Crystal	Symmetry	Theory	Result
AuKRbBr₄	Pmmm	PET-OMAD-S (machine-learned potential)	volume of the unit cell (Z = 1) 241.8 Å³; volume per atom 34.54 Å³
AlSc₃O	Pm-3m	mBEEF	unit cell volume 85.01 Å³; number of formula units Z 1
NbP	I4₁md	PBEsol	volume of the conventional unit cell (Z = 4) 124.3 Å³; volume per atom 15.54 Å³
lacunar spinel Ta₄GaSe₈	-	PBEsol	unit cell volume (Z = 4) 1107 Å³
CaLiBr₃	R3c	HSE06	cell volume (hexagonal axes, 30 atoms) 847.7 Å³
Mg6NiSi2	P-62m	PBE	unit cell volume 165.3 Å³; number of formula units Z 1; volume per atom 18.37 Å³
SnGe₂O₆	C2/c	rigid-ion Morse (force field)	cell volume V 492.9 Å³; number of atoms in the cell 36
CsReF6	R-3m	PBEsol	volume of the conventional unit cell (hexagonal axes) 450.2 Å³; number of formula units Z 3
Sc6GaN7	R-3	r2SCAN	unit-cell volume (hexagonal axes) 467.5 Å³; number of atoms in the cell 42; volume per atom 11.13 Å³
PbAs₂S₂Te₂	R3m	rev-vdW-DF2	cell volume (hexagonal axes) 523.7 Å³; number of atoms in the cell 21
NiCoFe₂	P2/m	EAM (force field)	volume of the conventional unit cell 45.72 Å³; number of atoms in the cell 4; volume per atom 11.43 Å³
Sn5Se4Te	C2/m	PBEsol	volume of the unit cell 542.0 Å³; number of atoms in the cell 20; volume per atom 27.10 Å³
AlGa₄N₂Sb₃	R3m	r2SCAN	unit-cell volume (hexagonal axes, 30 atoms) 634.1 Å³
Sc₂GeO₅	P-1	r2SCAN	unit cell volume (Z = 4) 391.0 Å³
PbAg₄BaGe₂S₈	C2	r2SCAN	volume of the conventional unit cell 745.9 Å³; number of formula units Z 2
BaMg2ZnGa	I4mm	r²SCAN+D3(BJ)-ATM	unit cell volume 254.1 Å³; number of formula units Z 2
LaLiAs₂	P4/nmm	PBE	cell volume (8 atoms) 176.5 Å³
TaIrNiAl	R3m	PBEsol	unit cell volume (hexagonal axes) 170.1 Å³; number of formula units Z 3
NiCoFe₂B₂	Fmm2	PET-OMat-S (machine-learned potential)	conventional cell volume 212.2 Å³; number of atoms in the cell 24
Al₃AsSb₂	P3m1	PBE	cell volume V 335.3 Å³; number of atoms in the cell 12; volume per atom 27.95 Å³
Ir₄GdCsSi₄	P4/mmm	r2SCAN	cell volume V (Z = 1) 205.0 Å³
TiHf₃N₄	P2₁/m	PET-OMat-S (machine-learned potential)	unit cell volume 179.7 Å³; number of formula units Z 2
hexagonal close-packed Al	-	PBE	volume of the conventional unit cell 33.32 Å³; number of atoms in the cell 2; volume per atom 16.66 Å³
CoSnO3	R-3	PET-OMat-S (machine-learned potential)	cell volume V (hexagonal axes, Z = 6) 353.9 Å³